Calculated properties

r2SCAN run on NbW2B in P4_2/n finished: unit-cell volume (Z = 8) = 442.6 Å³, volume per atom = 13.83 Å³
r²SCAN+rVV10 run on AsP3 in Cm finished: unit-cell volume (8 atoms) = 181.0 Å³, volume per atom = 22.62 Å³
r2SCAN run on TiNi8 in I4/mmm finished: unit-cell volume = 196.4 Å³, number of formula units Z = 2
r²SCAN+rVV10 run on AlBN2 in Amm2 finished: unit-cell volume = 254.7 Å³, number of formula units Z = 6, volume per atom = 10.61 Å³
PET-OMat-S (machine-learned potential) run on NbTaSi2 in Pmmm finished: unit-cell volume = 63.72 Å³, number of formula units Z = 1
PBEsol run on Pb3Hg3S2Se4 in Cm finished: unit-cell volume (24 atoms) = 735.9 Å³
PBEsol run on AuAlS2 in P-3m1 finished: unit-cell volume = 67.96 Å³, number of formula units Z = 1
LAK run on Pt4Si in I4/m finished: unit-cell volume (Z = 2) = 161.6 Å³